DFT results

Crystal & Space group & Method & Remark & Net moment per formula unit [μB] \\
\hline
Fe$_{2}$Cs$_{9}$Se$_{7}$ & P2$_{1}$3 & r2SCAN+rVV10 & - & 0.00 \\
Co$_{7}$Ti & P$\bar{6}$m2 & r2SCAN & - & 9.83 \\
WCrF$_{6}$ & I4/m & r2SCAN+U & - & 0.00 \\
Zr$_{2}$PbTl$_{2}$S$_{4}$ & P$\bar{3}$m1 & r2SCAN+rVV10 & - & 0.00 \\
MnLiF$_{3}$ & R$\bar{3}$ & PBEsol & - & 0.00 \\
CdCl2-type NiI2 & R-3m & r2SCAN+rVV10 & - & 0.00 \\
cobalt(II) hexafluoroantimonate & P$\bar{1}$ & LDA & other calculations of this phase find no net moment & 3.0 \\
VNiO$_{4}$ & P2/c & mBEEF & another spin order may be lower & 1.00 \\
RuTa$_{4}$ & R$\bar{3}$m & r2SCAN & - & 0.00 \\
MnCaF$_{6}$ & Fm$\bar{3}$m & DD-r2SCANH & other calculations of this phase find no net moment & 3.00 \\
NiPdCoFe & Pmmm & PBEsol & another spin order may be lower & 5.50 \\
Sn$_{2}$Ru & I4/mcm & r2SCAN+rVV10 & - & 0.00 \\
Ru$_{6}$TiGe$_{6}$ & P6/mmm & r2SCAN+rVV10 & another spin order may be lower & 3.89 \\
Be$_{2}$LaSi$_{2}$ & I4/mmm & PBE & - & 0.00 \\
CuLuSe$_{2}$ & I$\bar{4}$2d & r2SCAN & - & 0.00 \\
Cs3AlH4I2 & P4/nbm & r2SCAN & - & 0.00 \\
MgMnO$_{6}$H$_{6}$ & R3 & r2SCAN+rVV10 & - & 0.00 \\
Li$_{2}$Ge$_{3}$ON$_{4}$ & P2$_{1}$ & r2SCAN+rVV10 & - & 0.00 \\
Li3UO4 & I4/mmm & HISS & other calculations of this phase find no net moment & 1.00 \\
Ti$_{2}$SiS$_{5}$ & R$\bar{3}$m & r2SCAN+rVV10 & - & 0.00 \\
ZnHg$_{3}$S$_{4}$ & P$\bar{4}$3m & r2SCAN+rVV10 & - & 0.00 \\
CoRh$_{2}$Ge & I4/mmm & r2SCAN & doubtful: it relaxed to a cell whose proportions differ from the given one's by over 8% & 2.81 \\
GaPtMgSc & F$\bar{4}$3m & PBE & - & 0.00 \\
CoNiF$_{5}$ & C2 & r2SCAN+U & - & 0.00 \\